Computed values

Q: What does r2SCAN+rVV10 give for CsTl3Sn [Cmcm]?
A: The energy of formation is -0.15 eV per atom.

Q: What does r²SCAN give for orthorhombic Mg2Pd5Te [Pbam, no. 55]?
A: The reflectance (450 nm) is 53 %, the reflectance (550 nm) is 60 %, the reflectance (633 nm) is 60 % and the reflectance (650 nm) is 60 %.

Q: What does r²SCAN give for orthorhombic VRhCoIr [Pmmm, no. 47]?
A: The volume is 12.7 Å³ per atom.

Task: estimate the GGA-PBEsol result for tetragonal CeRuAsO [P4/nmm, no. 129].
Answer: net moment 0.16 μB per atom

Task: estimate the r2SCAN+rVV10 result for monoclinic IrTe3 [P21/c, no. 14].
Answer: mean Bader charge (Ir) -0.38 e and mean Bader charge (Te) 0.13 e

Task: estimate the r2SCAN shifted to the HSE06 gap + SOC result for trigonal Ba3Bi2WO9 [P-3c1, no. 165].
Answer: calculated onset above band gap 0.08 eV, onset of direct absorption at 10 per μm 2.82 eV, direct absorption at 589 nm 1.4 per μm and efficiency of an ideal solar cell 0.5 μm thick by direct absorption 20.4 %

Q: What does r²SCAN give for monoclinic La6AgSb5 [C2/m, no. 12]?
A: The density is 6.16 g/cm³, the energy above competing phases is 47 meV/atom, the cohesive energy is 4.54 eV/atom and the states at Fermi level is 0.52 per eV per atom.

Task: estimate the HSE result for tetragonal CaZr2Ir2 [I4/mmm, no. 139] (+3% biaxial strain in the (001) plane).
Answer: volume 22.9 Å³ per atom

Task: estimate the r²SCAN result for rhombohedral TaV3Ru4 [R-3m, no. 166].
Answer: net spin moment (with spin-orbit coupling) 3.23 μB per formula unit

Q: What does strained cells' levels (r2SCAN, without spin-orbit coupling) give for BaSnGeSbAs [R3m]?
A: The electrons' deformation potential is 4.3 eV.

Q: What does r2SCAN+rVV10 give for C6H13Cl2NO [P-1]?
A: The mean Bader basin volume (C) is 7.9 Å³, the mean Bader basin volume (H) is 5.6 Å³, the mean Bader basin volume (O) is 14.1 Å³, the mean Bader basin volume (N) is 8.5 Å³ and the mean Bader basin volume (Cl) is 33.0 Å³.

Q: What does r2SCAN+U give for tetragonal Rb2CuNiCl6 [I4/mmm, no. 139]?
A: The distance to the next valence band of its spin is 0.07 eV.

Task: estimate the r2SCAN+rVV10 result for BaH2I [Fmmm].
Answer: mean Bader basin volume (Ba) 27.5 Å³, mean Bader basin volume (H) 11.2 Å³ and mean Bader basin volume (I) 51.7 Å³

Task: estimate the HSE result for monoclinic ordered Ag2ZrSe1.5S1.5 [Cm, no. 8].
Answer: calculated band gap 1.51 eV

Task: estimate the r2SCAN+rVV10 with HSE06 band edges result for ML MoSi2N4 on a NiAl(110) electrode (remark: this method failed a lab check: a barrier's change between two contacts, against spectra).
Answer: electron barrier 1.016 eV and hole barrier 1.361 eV

Q: What does r²SCAN give for rhombohedral CsRbNiIrO6 [R-3m, no. 166] (remark: the magnetic order is undecided)?
A: The largest atomic moment is 1.74 μB, the magnetisation is 0.00 T, the size of the spin polarisation at Fermi level is 0.00 % and the lead of parallel spins over the best other order is -4 meV per magnetic atom.